First-principles data

Q: What does r2SCAN meta-GGA give for MoTi3Zn2 (space group Cmmm, No. 65)?
A: The reflectivity for light of wavelength 450 nm is 56 %, the reflectivity for light of wavelength 550 nm is 53 %, the reflectivity for light of wavelength 633 nm is 55 % and the reflectivity for light of wavelength 650 nm is 55 %.

Task: estimate the r2SCAN meta-GGA result for GaHfScZn (space group F-43m, No. 216).
Answer: reflectivity for light of wavelength 450 nm 50 %, reflectivity for light of wavelength 550 nm 56 %, reflectivity for light of wavelength 633 nm 58 % and reflectivity for light of wavelength 650 nm 59 %

Task: estimate the r²SCAN+rVV10 result for S2SnTe3Y6 (space group C2/m, No. 12).
Answer: reflectivity for light of wavelength 450 nm 31 %, reflectivity for light of wavelength 550 nm 33 %, reflectivity for light of wavelength 633 nm 33 % and reflectivity for light of wavelength 650 nm 33 %

Task: estimate the r2SCAN meta-GGA result for AlAu4Ge3La2 (space group P-4m2, No. 115).
Answer: reflectivity for light of wavelength 450 nm 51 %, reflectivity for light of wavelength 550 nm 54 %, reflectivity for light of wavelength 633 nm 52 % and reflectivity for light of wavelength 650 nm 52 %

Q: What does r²SCAN+rVV10 give for Bi2FeHo6 (space group P-62m, No. 189)?
A: The reflectivity for light of wavelength 450 nm is 41 %, the reflectivity for light of wavelength 550 nm is 41 %, the reflectivity for light of wavelength 633 nm is 42 % and the reflectivity for light of wavelength 650 nm is 42 %.

Task: estimate the r2SCAN meta-GGA result for Ir2ScZn (space group P4/mmm, No. 123).
Answer: reflectivity for light of wavelength 450 nm 47 %, reflectivity for light of wavelength 550 nm 53 %, reflectivity for light of wavelength 633 nm 55 % and reflectivity for light of wavelength 650 nm 54 %

Q: What does r2SCAN meta-GGA give for Co4PtTi (space group F-43m, No. 216)?
A: The reflectivity for light of wavelength 450 nm is 53 %, the reflectivity for light of wavelength 550 nm is 57 %, the reflectivity for light of wavelength 633 nm is 61 % and the reflectivity for light of wavelength 650 nm is 62 %.

Task: estimate the r2SCAN meta-GGA result for GaIrNb14 (space group Cmmm, No. 65).
Answer: reflectivity for light of wavelength 450 nm 55 %, reflectivity for light of wavelength 550 nm 62 %, reflectivity for light of wavelength 633 nm 65 % and reflectivity for light of wavelength 650 nm 66 %

Q: What does r2SCAN meta-GGA give for Cu4Ga4La3 (space group Immm, No. 71)?
A: The reflectivity for light of wavelength 450 nm is 46 %, the reflectivity for light of wavelength 550 nm is 50 %, the reflectivity for light of wavelength 633 nm is 56 % and the reflectivity for light of wavelength 650 nm is 59 %.

Q: What does r2SCAN meta-GGA give for CoLaOP (space group P4/nmm, No. 129)?
A: The reflectivity for light of wavelength 450 nm is 28 %, the reflectivity for light of wavelength 550 nm is 34 %, the reflectivity for light of wavelength 633 nm is 39 % and the reflectivity for light of wavelength 650 nm is 40 %.

Task: estimate the r2SCAN meta-GGA result for Ag2YZn2 (space group C2/m, No. 12).
Answer: reflectivity for light of wavelength 450 nm 54 %, reflectivity for light of wavelength 550 nm 53 %, reflectivity for light of wavelength 633 nm 56 % and reflectivity for light of wavelength 650 nm 56 %

Task: estimate the r2SCAN meta-GGA result for IrMgPdZr (space group F-43m, No. 216).
Answer: reflectivity for light of wavelength 450 nm 40 %, reflectivity for light of wavelength 550 nm 39 %, reflectivity for light of wavelength 633 nm 48 % and reflectivity for light of wavelength 650 nm 51 %

Q: What does r2SCAN meta-GGA give for CrB-type HfNi?
A: The reflectivity for light of wavelength 450 nm is 50 %, the reflectivity for light of wavelength 550 nm is 52 %, the reflectivity for light of wavelength 633 nm is 55 % and the reflectivity for light of wavelength 650 nm is 55 %.

Q: What does r2SCAN meta-GGA give for CaZnGe (space group P63/mmc)?
A: The reflectivity for light of wavelength 450 nm is 51 %, the reflectivity for light of wavelength 550 nm is 59 %, the reflectivity for light of wavelength 633 nm is 58 % and the reflectivity for light of wavelength 650 nm is 57 %.

Q: What does r2SCAN meta-GGA give for La5RhSn2 (space group Pbam)?
A: The reflectivity for light of wavelength 450 nm is 44 %, the reflectivity for light of wavelength 550 nm is 47 %, the reflectivity for light of wavelength 633 nm is 49 % and the reflectivity for light of wavelength 650 nm is 49 %.

Q: What does r2SCAN meta-GGA give for Ca2Ga4MgZn3 (space group P-4m2, No. 115)?
A: The reflectivity for light of wavelength 450 nm is 58 %, the reflectivity for light of wavelength 550 nm is 58 %, the reflectivity for light of wavelength 633 nm is 60 % and the reflectivity for light of wavelength 650 nm is 61 %.